Task: estimate the PET-OMat-S+D3(BJ) (machine-learned potential) result for Ga₃PSb₂ (#44).
Answer: volume of the conventional unit cell 307.5 Å³ and number of formula units Z 2

Q: What does DFT-LDA give for Ta₃Mg (#123)?
A: The unit cell volume (4 atoms) is 70.54 Å³ and the volume per atom is 17.64 Å³.